Simulation summary

CaScH5 (space group C2/c) | r²SCAN shifted to the HSE06 gap | theoretical offset of the absorption onset above the band gap: 1.59 eV | E_onset (direct absorption, α = 10/μm): 4.21 eV | direct contribution to the absorption coefficient at 589 nm: 0.00 per μm | photovoltaic efficiency limit of a 0.5 μm film from direct optical transitions: 0.7 %
bismuth indium aluminum sulfide (BiIn2AlS6) (space group C2/c, no. 15) | r²SCAN+rVV10 shifted to the HSE06 gap | theoretical offset of the absorption onset above the band gap: 0.65 eV | E_onset (direct absorption, α = 10/μm): 3.04 eV | direct contribution to the absorption coefficient at 589 nm: 0.00 per μm | photovoltaic efficiency limit of a 0.5 μm film from direct optical transitions: 6.7 %
rubidium potassium platinum carbide (RbKPtC2) (space group P3m1, no. 156) | r²SCAN shifted to the HSE06 gap | theoretical offset of the absorption onset above the band gap: 0.02 eV | E_onset (direct absorption, α = 10/μm): 1.78 eV | photovoltaic efficiency limit of a 0.5 μm film from direct optical transitions: 28.1 %
RbAgBr6 (space group P-1) | r²SCAN+rVV10 shifted to the HSE06 gap | theoretical offset of the absorption onset above the band gap: 0.10 eV | E_onset (direct absorption, α = 10/μm): 2.62 eV | direct contribution to the absorption coefficient at 589 nm: 0.44 per μm | photovoltaic efficiency limit of a 0.5 μm film from direct optical transitions: 18.1 %
rubidium palladium uranium sulfide (Rb2Pd3US6) (space group Fmmm, no. 69) | r²SCAN shifted to the HSE06 gap | theoretical offset of the absorption onset above the band gap: 0.11 eV | E_onset (direct absorption, α = 10/μm): 1.82 eV | direct contribution to the absorption coefficient at 589 nm: 4.0 per μm | photovoltaic efficiency limit of a 0.5 μm film from direct optical transitions: 22.5 %
rubidium indium tin chloride (RbInSnCl4) (space group I4mm, no. 107) | r²SCAN+rVV10 shifted to the HSE06 gap | theoretical offset of the absorption onset above the band gap: 0.00 eV | direct contribution to the absorption coefficient at 589 nm: 9.2 per μm | photovoltaic efficiency limit of a 0.5 μm film from direct optical transitions: 21.4 %
strontium cerium thorium arsenide (Sr3CeTh2As6) (space group C2/m, no. 12) | r²SCAN+rVV10 shifted to the HSE06 gap | theoretical offset of the absorption onset above the band gap: 0.58 eV | E_onset (direct absorption, α = 10/μm): 1.60 eV | direct contribution to the absorption coefficient at 589 nm: 33 per μm | photovoltaic efficiency limit of a 0.5 μm film from direct optical transitions: 16.7 %
C30H34 (space group P-1, no. 2) | r²SCAN+rVV10 shifted to the HSE06 gap | theoretical offset of the absorption onset above the band gap: 0.03 eV | E_onset (direct absorption, α = 10/μm): 2.28 eV | direct contribution to the absorption coefficient at 589 nm: 0.00 per μm | photovoltaic efficiency limit of a 0.5 μm film from direct optical transitions: 10.1 %